MgCd₄S₃Te₂ in #119 by PET-OMat-S (machine-learned potential) → E_f -0.63 eV/atom
Tl₂Cu₂NpS₄ in #12 by r²SCAN → E_f -0.95 eV/atom
Ca4Bi3SbSe8F4 in I4mm by rev-vdW-DF2 → E_f -1.77 eV/atom
Mn₇Co₅Po₂ in #38 by r²SCAN → E_f -0.12 eV/atom
Gd₂Ni₂O₅ in #63 by r2SCAN+U → E_f -2.35 eV/atom
SrIrPdGa₂ in #119 by GGA-PBEsol → E_f -0.62 eV/atom
InNpCl₅ in #15 by r2SCAN+rVV10 → E_f -1.82 eV/atom
Mn₃FePt₂ in #65 by r²SCAN → E_f -0.48 eV/atom
BaSrCdAsP in #36 by r2SCAN+rVV10 → E_f -1.15 eV/atom
LiAuBr₂ in #166 by HSE → E_f -0.96 eV/atom
HgAg₂SiS₄ in #121 by GGA-PBEsol → E_f -0.35 eV/atom
C26H22Bi2Br6S4 in P-1 by r2SCAN+rVV10 → E_f -0.05 eV/atom
Na₂MnIn₂O₆ in #12 by r2SCAN+U → E_f -1.90 eV/atom
MoCu₂ in #139 by optB88-vdW → E_f 0.17 eV/atom
GdₓY₁₋ₓVO₃ (x = 0.125) in #62, random alloy by r2SCAN+U → E_f -3.28 eV/atom
KUO(PO4) in C2/c by r2SCAN+U → E_f -2.97 eV/atom